Mg8In2Bi (space group C2/m) by r2SCAN -> L* value 92, a* 0.00, CIELAB b* (+ yellow, − blue) 0.00, C* 0.00
tetragonal Y4GaS3 (space group I4/mmm, tetragonal) by r2SCAN -> L* value 69, a* 4, CIELAB b* (+ yellow, − blue) 8, C* 9
cubic MgIrCuSn (space group F-43m, cubic) by r2SCAN -> L* value 69, a* -1, CIELAB b* (+ yellow, − blue) -12, C* 12
rhombohedral Ba2Pd6GaP (space group R-3m, rhombohedral) by r2SCAN -> L* value 74, a* 1, CIELAB b* (+ yellow, − blue) -3, C* 3
tetragonal HfCuSi (space group I4/mmm, tetragonal) by r2SCAN -> L* value 75, a* 0.00, CIELAB b* (+ yellow, − blue) 1, C* 1
monoclinic Sc3AuGe3 (space group C2/m, monoclinic) by r2SCAN -> L* value 75, a* 0.00, CIELAB b* (+ yellow, − blue) 1, C* 1
cubic Zr6Os7Al16 (space group Fm-3m, cubic) by r2SCAN -> L* value 78, a* -4, CIELAB b* (+ yellow, − blue) 6, C* 7
NiCu5Au4 (space group P4/mmm) by r2SCAN -> L* value 84, a* 1, CIELAB b* (+ yellow, − blue) 8, C* 8
tetragonal ZrMo (space group P4/nmm, tetragonal) by r2SCAN -> L* value 82, a* -1, CIELAB b* (+ yellow, − blue) 3, C* 3
monoclinic Sc5GeS5 (space group C2/m, monoclinic) by r2SCAN -> L* value 61, a* 2, CIELAB b* (+ yellow, − blue) 0.00, C* 2
tetragonal Pd5GaAs (space group P4/mmm, tetragonal) by r2SCAN -> L* value 85, a* -1, CIELAB b* (+ yellow, − blue) 6, C* 6
TiMn2Co (space group F-43m) by r2SCAN -> L* value 80, a* 1, CIELAB b* (+ yellow, − blue) 3, C* 3